First-principles data

| crystal | symmetry | theory | result |
|---|---|---|---|
| CLYC (CLYC) | - | WC | unit cell volume 1122 Å³; number of formula units Z 4 |
| KBiSTe | R3m | PET-OMat-S+D3(BJ) (machine-learned potential) | conventional cell volume (hexagonal axes, 12 atoms) 373.1 Å³ |
| Ga<sub>2</sub>Al<sub>3</sub>As<sub>5</sub> | R3m | DFT-PBE | cell volume V (hexagonal axes) 708.7 Å³; number of formula units Z 3; volume per atom 23.62 Å³ |
| MgCdZn2Se4 | I-4m2 | DFT-PBEsol | conventional cell volume 318.5 Å³; number of formula units Z 2 |
| ZnCdTe<sub>2</sub> | P3m1 | DFT-PBE | cell volume 525.8 Å³; number of formula units Z 4 |
| columbite calcium metaniobate | - | DFT-r2SCAN | unit cell volume (36 atoms) 453.7 Å³; volume per atom 12.60 Å³ |
| Ta<sub>3</sub>NbSe<sub>8</sub> | R-3m | rVV10 | unit cell volume (hexagonal axes) 835.7 Å³; number of formula units Z 3 |
| indium selenide bromide | R3m | r2SCAN+rVV10 | cell volume (hexagonal axes, Z = 3) 255.3 Å³ |
| Na<sub>2</sub>AgPuBr<sub>8</sub> | P2/m | r2SCAN+rVV10 | volume of the conventional unit cell 364.8 Å³; number of atoms in the cell 12 |
| NaOsOCl<sub>4</sub> | C2/m | r2SCAN+rVV10 | unit-cell volume 291.1 Å³; number of atoms in the cell 14 |
| AlZnSn | P6<sub>3</sub>mc | DFT-PBEsol | volume of the unit cell 124.8 Å³; number of formula units Z 2; volume per atom 20.80 Å³ |
| Ta<sub>2</sub>MoAl<sub>7</sub>Co | Cm | DFT-PBEsol | volume of the conventional unit cell (22 atoms) 329.0 Å³; volume per atom 14.96 Å³ |